Computed values

Crystal, Symmetry, Method, Unit cell volume [Å³], Number of formula units Z
LaN, F-43m, DFT-r2SCAN, 176.1, 4
monoclinic ZrK₂Cl₂I₄, "C2/m, no. 12", DFT-PBEsol, 647.0, 2